First-principles data

Task: estimate the r²SCAN+rVV10 result for NbMo2BC (space group Cmcm) (partner: GaN(10-10)).
Answer: work of adhesion Wad on GaN(10−10) (r2SCAN+rVV10) 3.31 J/m^2